First-principles data

Formula; Space group; Theory; Unit cell volume (hexagonal axes) [Å³]; Number of formula units Z
Zn4HgS2Te3; R3m; PBEsol; 765.8; 3